Calculated properties

r²SCAN gives Zr4C3Sb (P6_3/mmc, hexagonal) a dNN(Zr–C) of 2.27 angstrom and a dNN(Zr–Sb) of 3.03 angstrom.
r²SCAN gives OsSrNa2O5 (Immm, orthorhombic) a dNN(Os–O) of 1.90 angstrom, a dNN(Na–O) of 2.30 angstrom and a dNN(Sr–O) of 2.73 angstrom.
r2SCAN+rVV10 gives In2AgTe3At (Cm, monoclinic) a dNN(Ag–Te) of 2.72 angstrom, a dNN(In–Te) of 2.78 angstrom and a dNN(In–At) of 2.85 angstrom.
r²SCAN gives Ni5La2B4 (C2/m, monoclinic) a shortest B–B bond length of 1.68 angstrom, a dNN(Ni–B) of 2.02 angstrom and a dNN(La–B) of 2.89 angstrom.